Compound & Symmetry & Theory & Electronic specific heat coefficient γ [mJ/(mol K²)] \\
\hline
BaMo2P2 & Immm & PBEsol with the coupling to phonons & 5.04 \\
L12 ThRh$_3$ & - & PBEsol with the coupling to phonons & 9.62 \\
Sr$_4$SnSi$_3$ & Pmm2, #25 & PBEsol with the coupling to phonons & 8.83 \\
LaAgSi & P-6m2 & PBEsol with the coupling to phonons & 6.56 \\
NaIn$_2$ & Imma, #74 & PBEsol with the coupling to phonons & 4.75 \\
AcOsN$_3$ & Pm$\bar{3}$m, #221 & PBEsol with the coupling to phonons & 7.08 \\
RaAc$_3$Bi$_4$ & Pm$\bar{3}$m, #221 & PBEsol with the coupling to phonons & 14.89 \\
La$_2$CuSi$_3$ & P$\bar{6}$m2, #187 & PBEsol with the coupling to phonons & 10.98 \\
SrMo2N2 & P-3m1 & PBEsol with the coupling to phonons & 4.28 \\
LuTe$_3$ (lutetium tritelluride) & Cmcm, #63 & PBEsol with the coupling to phonons & 2.64 \\
AcRhH3 & Pm-3m & PBEsol with the coupling to phonons & 5.21 \\
NaAgIn$_4$Sn & P4/mmm, #123 & PBEsol with the coupling to phonons & 11.61 \\
LiY2Ga & Fm-3m & PBEsol with the coupling to phonons & 7.08 \\
SrSn5 & Immm & PBEsol with the coupling to phonons & 11.03 \\
PdPt$_7$ & Fm$\bar{3}$m, #225 & PBEsol with the coupling to phonons & 55.45 \\
La3AlO & Pm-3m & PBEsol with the coupling to phonons & 7.70 \\
Ca$_2$Rh$_3$Ga & R$\bar{3}$m, #166 & PBEsol with the coupling to phonons & 8.36 \\
Pt$_3$PbP & P4mm, #99 & PBEsol with the coupling to phonons & 18.07 \\
Na$_2$CuAu$_3$ & R$\bar{3}$m, #166 & PBEsol with the coupling to phonons & 4.26 \\
Nb2B & Cmcm & PBEsol with the coupling to phonons & 6.48 \\
Ag3Hg2GaO2 & P-3m1 & PBEsol with the coupling to phonons & 4.46 \\
LuZrTcZn & P4mm, #99 & PBEsol with the coupling to phonons & 9.56 \\
stumpflite (PtSb) & - & PBEsol with the coupling to phonons & 3.51 \\
NaGa$_2$ & Imma, #74 & PBEsol with the coupling to phonons & 5.31 \\